Simulation summary

## Mo2 Si6 V1 in C222
r2SCAN meta-GGA results
E_hull: 20 meV per atom
cohesive energy (E_coh): 5.33 eV/atom
N(E_F): 0.25 per eV per atom
unenhanced Sommerfeld coefficient γ: 5.22 mJ/(mol K²)
crystallographic density D_x: 5.82 g cm⁻³

## Cr4 Ta1 Ti1 in F-43m
r2SCAN meta-GGA results
E_hull: 50 meV per atom
cohesive energy (E_coh): 4.38 eV/atom
N(E_F): 0.54 per eV per atom
unenhanced Sommerfeld coefficient γ: 7.56 mJ/(mol K²)
crystallographic density D_x: 9.00 g cm⁻³
formation energy with SOC: 0.046 eV/atom

## NpP2IO8 in P-1
r2SCAN meta-GGA results
E_hull: 63 meV per atom
cohesive energy (E_coh): 5.23 eV/atom
N(E_F): 0.45 per eV per atom
unenhanced Sommerfeld coefficient γ: 12.6 mJ/(mol K²)
crystallographic density D_x: 3.93 g cm⁻³

## Ga1 Ni2 Pt8 in C2/m
r2SCAN meta-GGA results
E_hull: 54 meV per atom
cohesive energy (E_coh): 5.43 eV/atom
N(E_F): 0.80 per eV per atom
unenhanced Sommerfeld coefficient γ: 20.7 mJ/(mol K²)
crystallographic density D_x: 18.21 g cm⁻³
formation energy with SOC: -0.176 eV/atom

## Au3 Mn1 Pd2 in Fddd
r2SCAN meta-GGA results
E_hull: 48 meV per atom
cohesive energy (E_coh): 3.86 eV/atom
N(E_F): 0.32 per eV per atom
unenhanced Sommerfeld coefficient γ: 4.50 mJ/(mol K²)
crystallographic density D_x: 14.62 g cm⁻³
formation energy with SOC: -0.257 eV/atom

## Zr4Co3Rh in Pm
r2SCAN meta-GGA results
E_hull: 104 meV per atom
cohesive energy (E_coh): 5.65 eV/atom
N(E_F): 0.54 per eV per atom
unenhanced Sommerfeld coefficient γ: 10.24 mJ/(mol K²)
crystallographic density D_x: 8.00 g cm⁻³

## Ir2 W1 in Pnma
r2SCAN meta-GGA results
E_hull: 0.0 meV per atom
cohesive energy (E_coh): 7.77 eV/atom
N(E_F): 0.25 per eV per atom
unenhanced Sommerfeld coefficient γ: 1.74 mJ/(mol K²)
crystallographic density D_x: 21.5 g cm⁻³
formation energy with SOC: -0.362 eV/atom

## Co9 Si2 Th1 in I4_1/amd
r2SCAN meta-GGA results
E_hull: 82 meV per atom
cohesive energy (E_coh): 5.04 eV/atom
N(E_F): 0.68 per eV per atom
unenhanced Sommerfeld coefficient γ: 19.3 mJ/(mol K²)
crystallographic density D_x: 9.03 g cm⁻³
formation energy with SOC: -0.232 eV/atom

## Cs2AlTe3O12 in R-3m
r2SCAN meta-GGA results
E_hull: 7 meV per atom
cohesive energy (E_coh): 4.08 eV/atom
N(E_F): 0.30 per eV per atom
unenhanced Sommerfeld coefficient γ: 12.6 mJ/(mol K²)
crystallographic density D_x: 5.62 g cm⁻³
formation energy with SOC: -1.520 eV/atom

## Ag1 Ni1 Zr4 in P4/mcc
r2SCAN meta-GGA results
E_hull: 60 meV per atom
cohesive energy (E_coh): 5.19 eV/atom
N(E_F): 1.04 per eV per atom
unenhanced Sommerfeld coefficient γ: 14.76 mJ/(mol K²)
crystallographic density D_x: 7.41 g cm⁻³

## Al3 Au1 Y1 in I4mm
r2SCAN meta-GGA results
E_hull: 0.0 meV per atom
cohesive energy (E_coh): 4.31 eV/atom
N(E_F): 0.24 per eV per atom
unenhanced Sommerfeld coefficient γ: 2.85 mJ/(mol K²)
crystallographic density D_x: 6.27 g cm⁻³
formation energy with SOC: -0.673 eV/atom

## Ba2 Mg1 Pt3 Sb4 in P-4m2
r2SCAN+rVV10 results
E_hull: 32 meV per atom
cohesive energy (E_coh): 4.48 eV/atom
N(E_F): 0.28 per eV per atom
unenhanced Sommerfeld coefficient γ: 6.7 mJ/(mol K²)
crystallographic density D_x: 9.20 g cm⁻³
formation energy with SOC: -0.881 eV/atom

## Gd6Zn23 in Fm-3m
r2SCAN meta-GGA results
E_hull: 20 meV per atom
cohesive energy (E_coh): 2.33 eV/atom
N(E_F): 0.37 per eV per atom
unenhanced Sommerfeld coefficient γ: 25.2 mJ/(mol K²)
crystallographic density D_x: 8.08 g cm⁻³

## Ag1 Fe1 Pd2 in R-3m
r2SCAN meta-GGA results
E_hull: 50 meV per atom
cohesive energy (E_coh): 4.01 eV/atom
N(E_F): 0.55 per eV per atom
unenhanced Sommerfeld coefficient γ: 5.16 mJ/(mol K²)
crystallographic density D_x: 10.48 g cm⁻³

## Pt5 W1 in Cmmm
r2SCAN meta-GGA results
E_hull: 47 meV per atom
cohesive energy (E_coh): 6.27 eV/atom
N(E_F): 0.83 per eV per atom
unenhanced Sommerfeld coefficient γ: 11.70 mJ/(mol K²)
crystallographic density D_x: 20.94 g cm⁻³
formation energy with SOC: -0.185 eV/atom

## As2 Ca2 Sn1 in P4/mbm
r2SCAN+rVV10 results
E_hull: 131 meV per atom
cohesive energy (E_coh): 3.72 eV/atom
N(E_F): 0.60 per eV per atom
unenhanced Sommerfeld coefficient γ: 7.10 mJ/(mol K²)
crystallographic density D_x: 4.77 g cm⁻³
formation energy with SOC: -0.915 eV/atom

## Ca2Zn4Ge3Si in P-4m2
r2SCAN meta-GGA results
E_hull: 40 meV per atom
cohesive energy (E_coh): 2.99 eV/atom
N(E_F): 0.19 per eV per atom
unenhanced Sommerfeld coefficient γ: 4.4 mJ/(mol K²)
crystallographic density D_x: 5.20 g cm⁻³

## Cu1 Ge2 P3 in Imm2
r2SCAN meta-GGA results
E_hull: 5 meV per atom
cohesive energy (E_coh): 3.77 eV/atom
N(E_F): 0.03 per eV per atom
unenhanced Sommerfeld coefficient γ: 0.48 mJ/(mol K²)
crystallographic density D_x: 4.37 g cm⁻³
measured: Cu1 Ge2 P3 (phase not stated): density 4.318 g/cm³

## Ag1 Ga2 Sc2 in C2/m
r2SCAN meta-GGA results
E_hull: 30 meV per atom
cohesive energy (E_coh): 3.85 eV/atom
N(E_F): 0.51 per eV per atom
unenhanced Sommerfeld coefficient γ: 6.00 mJ/(mol K²)
crystallographic density D_x: 5.84 g cm⁻³

## La4Rh7Bi6 in Im-3m
r2SCAN meta-GGA results
E_hull: 16 meV per atom
cohesive energy (E_coh): 4.64 eV/atom
N(E_F): 0.61 per eV per atom
unenhanced Sommerfeld coefficient γ: 24.6 mJ/(mol K²)
crystallographic density D_x: 10.94 g cm⁻³
formation energy with SOC: -0.625 eV/atom

## Co1 Ni1 V6 in Pm-3
r2SCAN meta-GGA results
E_hull: 3 meV per atom
cohesive energy (E_coh): 4.84 eV/atom
N(E_F): 0.98 per eV per atom
unenhanced Sommerfeld coefficient γ: 18.40 mJ/(mol K²)
crystallographic density D_x: 7.11 g cm⁻³

## Fe14 V1 Zn1 in Cmmm
r2SCAN meta-GGA results
E_hull: 15 meV per atom
cohesive energy (E_coh): 4.49 eV/atom
N(E_F): 0.48 per eV per atom
unenhanced Sommerfeld coefficient γ: 17.9 mJ/(mol K²)
crystallographic density D_x: 7.86 g cm⁻³

## Rh1 Se4 V2 in C2/m
r2SCAN meta-GGA results
E_hull: 42 meV per atom
cohesive energy (E_coh): 4.38 eV/atom
N(E_F): 0.44 per eV per atom
unenhanced Sommerfeld coefficient γ: 7.28 mJ/(mol K²)
crystallographic density D_x: 6.60 g cm⁻³

## In3 Ni1 Sr3 in C2/m
r2SCAN meta-GGA results
E_hull: 64 meV per atom
cohesive energy (E_coh): 2.88 eV/atom
N(E_F): 0.58 per eV per atom
unenhanced Sommerfeld coefficient γ: 9.52 mJ/(mol K²)
crystallographic density D_x: 5.17 g cm⁻³